DFT results

| Formula | Symmetry | System | Theory | Median free path (heat carriers) [nm] | Median speed (heat carriers) [km/s] | Median lifetime (heat carriers) [ps] |
|---|---|---|---|---|---|---|
| BeCdSn2P4 | I-4 | at 600 K | r2SCAN | 160 | 2.5 | 54 |
| γ-indium(III) selenide | - | at 600 K | r2SCAN+rVV10 | 30 | 1.5 | 18 |
| La₂SiO₄Se | Pbcm, #57 | at 600 K | r2SCAN | 2.9 | 1.9 | 1.9 |
| perovskite calcium zirconium sulfide | - | at 600 K | r2SCAN | 9.2 | 2.7 | 2.6 |
| Ca₂BN₂H | Pnma, #62 | at 300 K | r2SCAN | 15 | 3.1 | 4.2 |
| YPSe₃S | P1̄, #2 | at 300 K | r2SCAN+rVV10 | 13 | 1.8 | 7.1 |
| thallium(III) fluoride (TlF₃) | Pnma, #62 | at 300 K | r2SCAN | 7.6 | 1.9 | 3.9 |
| BiSrO₂I | Cmcm, #63 | at 600 K | r2SCAN | 7.2 | 1.8 | 4.8 |
| Cs3TaSe4 | Pnma | at 300 K | r2SCAN+rVV10 | 2.7 | 0.92 | 3.2 |
| CuTbS₂ | P2₁/c, #14 | at 300 K | r2SCAN | 38 | 2.5 | 15 |
| ZnLa₂BaS₅ | I4/mcm, #140 | at 300 K | r2SCAN | 17 | 2.3 | 6.6 |
| kesterite ZnAg₂GeSe₄ | - | at 300 K | r2SCAN | 4.8 | 1.3 | 3.9 |
| antimony trisulfide (Sb₂S₃) | P2₁/c, #14 | at 300 K | r2SCAN+rVV10 | 20 | 1.5 | 14 |
| PbCrO₄B | Pnma, #62 | at 300 K | r2SCAN+U | 84 | 2.4 | 40 |
| Sr3SeS2 | P-3m1 | at 600 K | r2SCAN+rVV10 | 16 | 2.4 | 6.3 |
| ZrK₄Te₄ | P4₂/nmc, #137 | at 300 K | r2SCAN+rVV10 | 21 | 1.1 | 14 |